{"formula": "orthorhombic Sr2AgGe3", "sg": "Fmmm, no. 69", "xc": "r2SCAN meta-GGA", "orbital-resolved DOS at EF for Sr 4d (eV⁻¹ per Sr atom)": 0.17, "orbital-resolved DOS at EF for Ag 4d (eV⁻¹ per Ag atom)": 0.013, "orbital-resolved DOS at EF for Ge 4s (eV⁻¹ per Ge atom)": 0.004, "orbital-resolved DOS at EF for Ge 4p (eV⁻¹ per Ge atom)": 0.13}
{"formula": "orthorhombic Mg3Ir4Ge4", "sg": "Immm, no. 71", "xc": "r2SCAN meta-GGA", "orbital-resolved DOS at EF for Ir 5d (eV⁻¹ per Ir atom)": 0.26, "orbital-resolved DOS at EF for Ge 4s (eV⁻¹ per Ge atom)": 0.035, "orbital-resolved DOS at EF for Ge 4p (eV⁻¹ per Ge atom)": 0.23}
{"formula": "Pd12Zn3In", "sg": "P4/mmm", "xc": "r2SCAN meta-GGA", "orbital-resolved DOS at EF for Pd 4d (eV⁻¹ per Pd atom)": 1.01, "orbital-resolved DOS at EF for Zn 3d (eV⁻¹ per Zn atom)": 0.019, "orbital-resolved DOS at EF for In 5s (eV⁻¹ per In atom)": 0.20, "orbital-resolved DOS at EF for In 5p (eV⁻¹ per In atom)": 0.17}
{"formula": "Sc2MgRh4Ga", "sg": "R-3m", "xc": "r2SCAN meta-GGA", "orbital-resolved DOS at EF for Sc 3d (eV⁻¹ per Sc atom)": 0.32, "orbital-resolved DOS at EF for Rh 4d (eV⁻¹ per Rh atom)": 0.27, "orbital-resolved DOS at EF for Ga 4s (eV⁻¹ per Ga atom)": 0.057, "orbital-resolved DOS at EF for Ga 4p (eV⁻¹ per Ga atom)": 0.36}
{"formula": "hexagonal ZrNiP", "sg": "P6_3/mmc, no. 194", "xc": "r2SCAN meta-GGA", "orbital-resolved DOS at EF for Zr 4d (eV⁻¹ per Zr atom)": 0.92, "orbital-resolved DOS at EF for Ni 3d (eV⁻¹ per Ni atom)": 0.56, "orbital-resolved DOS at EF for P 3p (eV⁻¹ per P atom)": 0.092}
{"formula": "MgPd3Ga", "sg": "Cmcm", "xc": "r2SCAN meta-GGA", "orbital-resolved DOS at EF for Pd 4d (eV⁻¹ per Pd atom)": 0.27, "orbital-resolved DOS at EF for Ga 4s (eV⁻¹ per Ga atom)": 0.066, "orbital-resolved DOS at EF for Ga 4p (eV⁻¹ per Ga atom)": 0.54}
{"formula": "tetragonal FeRhSn4", "sg": "I422, no. 97", "xc": "r2SCAN meta-GGA", "orbital-resolved DOS at EF for Fe 3d (eV⁻¹ per Fe atom)": 0.92, "orbital-resolved DOS at EF for Rh 4d (eV⁻¹ per Rh atom)": 0.68, "orbital-resolved DOS at EF for Sn 5s (eV⁻¹ per Sn atom)": 0.089, "orbital-resolved DOS at EF for Sn 5p (eV⁻¹ per Sn atom)": 0.26}
{"formula": "Cu6Zn5Al", "sg": "Cmmm", "xc": "r2SCAN meta-GGA", "orbital-resolved DOS at EF for Cu 3d (eV⁻¹ per Cu atom)": 0.062, "orbital-resolved DOS at EF for Zn 3d (eV⁻¹ per Zn atom)": 0.007, "orbital-resolved DOS at EF for Al 3p (eV⁻¹ per Al atom)": 0.34}
{"formula": "CaSn2Se4", "sg": "Cmcm", "xc": "r²SCAN+rVV10", "orbital-resolved DOS at EF for Ca 3d (eV⁻¹ per Ca atom)": 0.086, "orbital-resolved DOS at EF for Sn 5s (eV⁻¹ per Sn atom)": 0.26, "orbital-resolved DOS at EF for Sn 5p (eV⁻¹ per Sn atom)": 0.051, "orbital-resolved DOS at EF for Se 4p (eV⁻¹ per Se atom)": 0.24}
{"formula": "orthorhombic Mn3Si", "sg": "Pmm2, no. 25", "xc": "r2SCAN meta-GGA", "orbital-resolved DOS at EF for Mn 3d (eV⁻¹ per Mn atom)": 0.70, "orbital-resolved DOS at EF for Si 3p (eV⁻¹ per Si atom)": 0.20}
{"formula": "Y3Rh4In4", "sg": "Immm", "xc": "r2SCAN meta-GGA", "orbital-resolved DOS at EF for Y 4d (eV⁻¹ per Y atom)": 0.56, "orbital-resolved DOS at EF for Rh 4d (eV⁻¹ per Rh atom)": 0.41, "orbital-resolved DOS at EF for In 5s (eV⁻¹ per In atom)": 0.053, "orbital-resolved DOS at EF for In 5p (eV⁻¹ per In atom)": 0.35}
{"formula": "tetragonal Pt6InSb", "sg": "P4/mmm, no. 123", "xc": "r2SCAN meta-GGA", "orbital-resolved DOS at EF for Pt 5d (eV⁻¹ per Pt atom)": 0.42, "orbital-resolved DOS at EF for In 5s (eV⁻¹ per In atom)": 0.001, "orbital-resolved DOS at EF for In 5p (eV⁻¹ per In atom)": 0.047, "orbital-resolved DOS at EF for Sb 5s (eV⁻¹ per Sb atom)": 0.002, "orbital-resolved DOS at EF for Sb 5p (eV⁻¹ per Sb atom)": 0.13}
{"formula": "YZr2Ga9", "sg": "P4/mmm", "xc": "r2SCAN meta-GGA", "orbital-resolved DOS at EF for Y 4d (eV⁻¹ per Y atom)": 0.26, "orbital-resolved DOS at EF for Zr 4d (eV⁻¹ per Zr atom)": 0.45, "orbital-resolved DOS at EF for Ga 4s (eV⁻¹ per Ga atom)": 0.087, "orbital-resolved DOS at EF for Ga 4p (eV⁻¹ per Ga atom)": 0.18}
{"formula": "orthorhombic EuCd2", "sg": "Imma, no. 74", "xc": "r2SCAN meta-GGA", "orbital-resolved DOS at EF for Eu 5d (eV⁻¹ per Eu atom)": 0.86, "orbital-resolved DOS at EF for Eu 4f (eV⁻¹ per Eu atom)": 0.43, "orbital-resolved DOS at EF for Cd 4d (eV⁻¹ per Cd atom)": 0.005}
{"formula": "orthorhombic MgHfPt4Si2", "sg": "Amm2, no. 38", "xc": "r2SCAN meta-GGA", "orbital-resolved DOS at EF for Hf 5d (eV⁻¹ per Hf atom)": 0.34, "orbital-resolved DOS at EF for Pt 5d (eV⁻¹ per Pt atom)": 0.13, "orbital-resolved DOS at EF for Si 3p (eV⁻¹ per Si atom)": 0.26}
{"formula": "tetragonal Ca2YAu2", "sg": "P4/mbm, no. 127", "xc": "r2SCAN meta-GGA", "orbital-resolved DOS at EF for Ca 3d (eV⁻¹ per Ca atom)": 0.35, "orbital-resolved DOS at EF for Y 4d (eV⁻¹ per Y atom)": 1.08, "orbital-resolved DOS at EF for Au 5d (eV⁻¹ per Au atom)": 0.044}
{"formula": "orthorhombic BaCu2S3", "sg": "Immm, no. 71", "xc": "r2SCAN meta-GGA", "orbital-resolved DOS at EF for Ba 5d (eV⁻¹ per Ba atom)": 0.056, "orbital-resolved DOS at EF for Cu 3d (eV⁻¹ per Cu atom)": 0.49, "orbital-resolved DOS at EF for S 3p (eV⁻¹ per S atom)": 0.59}
{"formula": "tetragonal ScRh5Al4", "sg": "P4/mmm, no. 123", "xc": "r2SCAN meta-GGA", "orbital-resolved DOS at EF for Sc 3d (eV⁻¹ per Sc atom)": 0.37, "orbital-resolved DOS at EF for Rh 4d (eV⁻¹ per Rh atom)": 0.30, "orbital-resolved DOS at EF for Al 3p (eV⁻¹ per Al atom)": 0.15}
{"formula": "orthorhombic Cr3MnB4", "sg": "Pmm2, no. 25", "xc": "r2SCAN meta-GGA", "orbital-resolved DOS at EF for Cr 3d (eV⁻¹ per Cr atom)": 0.97, "orbital-resolved DOS at EF for Mn 3d (eV⁻¹ per Mn atom)": 0.60, "orbital-resolved DOS at EF for B 2p (eV⁻¹ per B atom)": 0.066}
{"formula": "V2RhAu", "sg": "P4/mmm", "xc": "r2SCAN meta-GGA", "orbital-resolved DOS at EF for V 3d (eV⁻¹ per V atom)": 1.15, "orbital-resolved DOS at EF for Rh 4d (eV⁻¹ per Rh atom)": 0.55, "orbital-resolved DOS at EF for Au 5d (eV⁻¹ per Au atom)": 0.18}
{"formula": "orthorhombic MgNiRuGa", "sg": "Pmmm, no. 47", "xc": "r2SCAN meta-GGA", "orbital-resolved DOS at EF for Ni 3d (eV⁻¹ per Ni atom)": 0.33, "orbital-resolved DOS at EF for Ru 4d (eV⁻¹ per Ru atom)": 0.69, "orbital-resolved DOS at EF for Ga 4s (eV⁻¹ per Ga atom)": 0.018, "orbital-resolved DOS at EF for Ga 4p (eV⁻¹ per Ga atom)": 0.16}
{"formula": "tetragonal Ca2Ni4GaSn3", "sg": "P-4m2, no. 115", "xc": "r2SCAN meta-GGA", "orbital-resolved DOS at EF for Ca 3d (eV⁻¹ per Ca atom)": 0.40, "orbital-resolved DOS at EF for Ni 3d (eV⁻¹ per Ni atom)": 0.60, "orbital-resolved DOS at EF for Ga 4s (eV⁻¹ per Ga atom)": 0.046, "orbital-resolved DOS at EF for Ga 4p (eV⁻¹ per Ga atom)": 0.47, "orbital-resolved DOS at EF for Sn 5s (eV⁻¹ per Sn atom)": 0.044, "orbital-resolved DOS at EF for Sn 5p (eV⁻¹ per Sn atom)": 0.47}
{"formula": "tetragonal MgCo4In6", "sg": "I-42m, no. 121", "xc": "r2SCAN meta-GGA", "orbital-resolved DOS at EF for Co 3d (eV⁻¹ per Co atom)": 0.41, "orbital-resolved DOS at EF for In 5s (eV⁻¹ per In atom)": 0.021, "orbital-resolved DOS at EF for In 5p (eV⁻¹ per In atom)": 0.11}
{"formula": "hexagonal SrPd2Ge", "sg": "P6_3/mmc, no. 194", "xc": "r2SCAN meta-GGA", "orbital-resolved DOS at EF for Sr 4d (eV⁻¹ per Sr atom)": 0.34, "orbital-resolved DOS at EF for Pd 4d (eV⁻¹ per Pd atom)": 0.28, "orbital-resolved DOS at EF for Ge 4s (eV⁻¹ per Ge atom)": 0.041, "orbital-resolved DOS at EF for Ge 4p (eV⁻¹ per Ge atom)": 0.70}
{"formula": "rhombohedral LaFeCo2", "sg": "R-3m, no. 166", "xc": "r2SCAN meta-GGA", "orbital-resolved DOS at EF for La 5d (eV⁻¹ per La atom)": 0.56, "orbital-resolved DOS at EF for La 4f (eV⁻¹ per La atom)": 0.047, "orbital-resolved DOS at EF for Fe 3d (eV⁻¹ per Fe atom)": 0.37, "orbital-resolved DOS at EF for Co 3d (eV⁻¹ per Co atom)": 0.48}
{"formula": "tetragonal LaScAg2", "sg": "P4/mmm, no. 123", "xc": "r2SCAN meta-GGA", "orbital-resolved DOS at EF for La 5d (eV⁻¹ per La atom)": 1.31, "orbital-resolved DOS at EF for La 4f (eV⁻¹ per La atom)": 0.13, "orbital-resolved DOS at EF for Sc 3d (eV⁻¹ per Sc atom)": 0.89, "orbital-resolved DOS at EF for Ag 4d (eV⁻¹ per Ag atom)": 0.060}
{"formula": "Ba2Zn2Al", "sg": "C2/m", "xc": "r2SCAN meta-GGA", "orbital-resolved DOS at EF for Ba 5d (eV⁻¹ per Ba atom)": 1.05, "orbital-resolved DOS at EF for Zn 3d (eV⁻¹ per Zn atom)": 0.011, "orbital-resolved DOS at EF for Al 3p (eV⁻¹ per Al atom)": 0.95}
{"formula": "cubic YScAgGa", "sg": "F-43m, no. 216", "xc": "r2SCAN meta-GGA", "orbital-resolved DOS at EF for Y 4d (eV⁻¹ per Y atom)": 0.81, "orbital-resolved DOS at EF for Sc 3d (eV⁻¹ per Sc atom)": 1.07, "orbital-resolved DOS at EF for Ag 4d (eV⁻¹ per Ag atom)": 0.067, "orbital-resolved DOS at EF for Ga 4s (eV⁻¹ per Ga atom)": 0.015, "orbital-resolved DOS at EF for Ga 4p (eV⁻¹ per Ga atom)": 0.11}
{"formula": "tetragonal CrN", "sg": "I4_1md, no. 109", "xc": "r2SCAN meta-GGA", "orbital-resolved DOS at EF for Cr 3d (eV⁻¹ per Cr atom)": 0.38, "orbital-resolved DOS at EF for N 2p (eV⁻¹ per N atom)": 0.052}
{"formula": "triclinic AgRh2F12", "sg": "P-1, no. 2", "xc": "r²SCAN+rVV10", "orbital-resolved DOS at EF for Ag 4d (eV⁻¹ per Ag atom)": 0.24, "orbital-resolved DOS at EF for Rh 4d (eV⁻¹ per Rh atom)": 0.57, "orbital-resolved DOS at EF for F 2p (eV⁻¹ per F atom)": 0.093}
{"formula": "tetragonal MgAg2Al", "sg": "P4/mmm, no. 123", "xc": "r2SCAN meta-GGA", "orbital-resolved DOS at EF for Ag 4d (eV⁻¹ per Ag atom)": 0.030, "orbital-resolved DOS at EF for Al 3p (eV⁻¹ per Al atom)": 0.27}
{"formula": "tetragonal YbCr2Si2", "sg": "I4/mmm, no. 139", "xc": "r2SCAN meta-GGA", "orbital-resolved DOS at EF for Yb 5d (eV⁻¹ per Yb atom)": 0.29, "orbital-resolved DOS at EF for Yb 4f (eV⁻¹ per Yb atom)": 3.21, "orbital-resolved DOS at EF for Cr 3d (eV⁻¹ per Cr atom)": 0.45, "orbital-resolved DOS at EF for Si 3p (eV⁻¹ per Si atom)": 0.18}